DFT results

At the r2SCAN+rVV10 level, C49 HfGe2 shows a unit cell volume of 211.2 Å³, a number of atoms in the cell of 12 and a volume per atom of 17.60 Å³.
At the DFT (PBE) level, Hf2ZrCN2 [Imm2] shows a unit cell volume of 145.6 Å³, a number of formula units Z of 2 and a volume per atom of 12.13 Å³.
According to r2SCAN meta-GGA, In2Ag4Sr3 [C2/m] has a volume of the unit cell of 496.6 Å³, a number of atoms in the cell of 18 and a volume per atom of 27.59 Å³.
According to r2SCAN+rVV10, BiHo5Te5 [C2/m] has a unit cell volume of 677.6 Å³ and a number of atoms in the cell of 22.
At the r2SCAN+D3(BJ) level, KRbRuSe2Cl4 [I-4m2] shows a unit-cell volume (18 atoms) of 462.4 Å³.
According to r2SCAN+rVV10, AgBI4 [P-42c] has a unit cell volume (12 atoms) of 434.3 Å³.
At the r2SCAN meta-GGA level, VTiLa2NaKO8 [P4mm] shows a unit cell volume of 189.8 Å³ and a number of atoms in the cell of 14.
At the PET-OMAD-S+D3(BJ) (machine-learned potential) level, BiSbSeTe2 [P2/m] shows a unit cell volume (10 atoms) of 289.1 Å³.
At the SevenNet-0+D3(BJ) (machine-learned potential) level, C4Cl2F6Te [C2/c] shows a volume of the unit cell (Z = 4) of 886.1 Å³ and a volume per atom of 17.04 Å³.
At the DFT (PBEsol) level, SbF3 [Fm-3m] shows a unit cell volume of 176.4 Å³ and a number of formula units Z of 4.
According to DFT (PBEsol), Zn4Th [I4/mmm] has a unit-cell volume of 180.2 Å³ and a number of formula units Z of 2.
At the r2SCAN+rVV10 level, MnInGaS4 [R3m] shows a cell volume (hexagonal axes) of 453.0 Å³ and a number of atoms in the cell of 21.
According to HSE06 hybrid DFT, RhNaS2 [P-3m1] has a conventional cell volume (Z = 1) of 70.76 Å³.
According to DFT-LDA, W3GeSi5 [Cm] has a unit-cell volume of 242.9 Å³ and a number of atoms in the cell of 18.
According to r2SCAN+rVV10, AlAgMg2S4 [I-42m] has a unit-cell volume (Z = 2) of 347.9 Å³.
According to r2SCAN meta-GGA, PtLi2Ge2 [Immm] has a cell volume (Z = 2) of 171.7 Å³.
At the r2SCAN meta-GGA level, SnGaFe [Fddd] shows a cell volume (Z = 16) of 862.6 Å³.
According to r2SCAN+U, MnMgLa2Sr2O8 [C2/m] has a cell volume V (56 atoms) of 742.6 Å³.
According to OFR2, Al4N3P [P3m1] has a cell volume V (Z = 1) of 100.0 Å³ and a volume per atom of 12.50 Å³.
At the r2SCAN meta-GGA level, Pt2Zr4N [Fd-3m] shows a unit cell volume (112 atoms) of 1960 Å³ and a volume per atom of 17.50 Å³.
At the rev-vdW-DF2 level, Te2O3ClF [P1] shows a cell volume of 246.0 Å³ and a number of formula units Z of 2.
At the r2SCAN meta-GGA level, Pd3HfSr2Sb4 [P-4m2] shows a conventional cell volume of 244.2 Å³ and a number of atoms in the cell of 10.
According to DFT (PBEsol), PtHgF6 [R-3] has a volume of the unit cell (hexagonal axes) of 340.4 Å³ and a number of atoms in the cell of 24.
According to DFT (PBEsol), Co2GeSi [P21] has a cell volume of 90.45 Å³, a number of formula units Z of 2 and a volume per atom of 11.31 Å³.